Simulation summary

r2SCAN+U, Reuss's bound at 300 K predicts that MgVO3 (Cmcm) has a Reuss bound on the bulk modulus at room temperature calculated with r²SCAN+U of 116.5 GPa.
r2SCAN+U, Reuss's bound at 300 K predicts that molybdenum(III) oxide (Mo₂O₃) (No. 167) has a Reuss bound on the bulk modulus at room temperature calculated with r²SCAN+U of 191.3 GPa.